{"compound": "aluminium orthophosphate", "space_group": "#82", "lab value": "AlPO4 (phase not stated): formation enthalpy = -1733.8 kJ/mol, or -2.9949 eV/atom (single crystal, 298 K)", "method": "DFT-r2SCAN", "formation enthalpy [eV atom⁻¹]": -2.9}
{"compound": "TiCu", "space_group": "#65", "method": "optB88-vdW", "DOS within ~0.4 eV of E_F [states/eV per atom]": 1.109}
{"compound": "barium iron tantalate", "space_group": "#225", "method": "r2SCAN+U", "F_vib including zero-point energy at 50 K [meV/atom]": 55, "F_vib including zero-point energy at 100 K [meV/atom]": 54, "F_vib including zero-point energy at 200 K [meV/atom]": 42, "F_vib including zero-point energy at 298 K [meV/atom]": 23, "F_vib including zero-point energy at 600 K [meV/atom]": -76, "F_vib including zero-point energy at 1000 K [meV/atom]": -264}
{"compound": "molybdenum(VI) nitride trichloride", "space_group": "#2", "method": "r2SCAN+rVV10", "formation enthalpy [eV atom⁻¹]": -0.9}
{"compound": "SrCaIr4Ge4", "space_group": "Cmmm", "system": "+1.5% biaxial strain in the (001) plane, other dimensions held", "method": "optB88-vdW", "DOS within ~0.2 eV of E_F [states/eV per atom]": 0.281, "strain energy [meV/atom]": 6.522, "mean in-plane stress σ_∥ (positive = tensile) [GPa]": 3.445}
{"compound": "Sr6YFe(BO3)6", "space_group": "R-3", "method": "r2SCAN+U", "remark": "without LO-TO splitting", "highest-frequency Γ mode without LO–TO splitting [cm⁻¹]": 1314}
{"compound": "Ca2NiCu3", "space_group": "#194", "method": "DFT-r2SCAN", "magnitude of the Ni quadrupole coupling constant [MHz]": 11.8, "max. NQR freq. (Ni) [MHz]": 5.91, "principal component of the electric field gradient at the copper site [×10²¹ V/m²]": -3.16, "EFG asymmetry (Cu)": 0.96, "magnitude of the Cu quadrupole coupling constant [MHz]": 16.8, "max. NQR freq. (Cu) [MHz]": 9.59}
{"compound": "ordered MgGa0.8Al0.2", "space_group": "#123", "method": "DFT-r2SCAN", "remark": "metallic, and in good metals electrons carry most of the heat", "ratio of bulk to shear moduli (K/G)": 1.85, "longitudinal sound velocity [km s⁻¹]": 5.03, "shear-wave speed c_s [km s⁻¹]": 2.82, "average sound velocity [km s⁻¹]": 3.14, "Debye characteristic temperature [K]": 353, "lower limit of lattice thermal conductivity [W m⁻¹ K⁻¹]": 0.85}
{"compound": "Ca2PdInN", "space_group": "#123", "method": "DFT-PBEsol", "single-crystal elastic constant C33 [GPa]": 162.8, "single-crystal elastic constant C44 [GPa]": 48.09, "Poisson's ratio (Hill)": 0.278, "longitudinal wave velocity of the polycrystalline aggregate [km s⁻¹]": 4.803, "transverse sound velocity v_t of the polycrystalline aggregate [km s⁻¹]": 2.664, "θ_D^el [K]": 329.3}
{"compound": "BaHfIr", "space_group": "#129", "method": "DFT-r2SCAN", "principal component of the electric field gradient at the barium site [×10²¹ V/m²]": 2.43, "EFG asymmetry (Ba)": 0.00, "magnitude of the Ba quadrupole coupling constant [MHz]": 13.9, "max. NQR freq. (Ba) [MHz]": 6.94, "EFG asymmetry (Hf)": 0.00}
{"compound": "Ca2ScRh7As3", "space_group": "#119", "method": "DFT-r2SCAN", "principal component of the electric field gradient at the calcium site [×10²¹ V/m²]": -0.53, "EFG asymmetry (Ca)": 0.04, "magnitude of the Ca quadrupole coupling constant [MHz]": 0.527, "max. NQR freq. (Ca) [MHz]": 0.113}
{"compound": "Pd9In2Bi", "space_group": "#123", "method": "DFT-r2SCAN", "G [GPa]": 43.5, "modulus of elasticity in tension [GPa]": 119, "ν": 0.37, "ρ [g/cm^3]": 11.8, "bulk modulus B [GPa]": 155, "universal anisotropy": 1.3}
{"compound": "CsAgYBr6", "space_group": "#5", "method": "DFT-HSE06", "computed VBM–CBM gap [eV]": 1.2}
{"compound": "Rb3Ac3PuO8", "space_group": "R-3m", "method": "DFT-r2SCAN", "μ_0M_s [T]": 0.14}
{"compound": "Ce7Ni3", "space_group": "P63mc", "method": "DFT-r2SCAN", "principal component of the electric field gradient at the nickel site [×10²¹ V/m²]": 6.30, "EFG asymmetry (Ni)": 0.75, "magnitude of the Ni quadrupole coupling constant [MHz]": 24.7, "max. NQR freq. (Ni) [MHz]": 13.4}
{"compound": "Na3Pr2SmSe6", "space_group": "#12", "method": "r2SCAN+rVV10", "remark": "4f levels left out", "hull distance [meV/atom]": 1, "ρ [g/cm^3]": 5.01}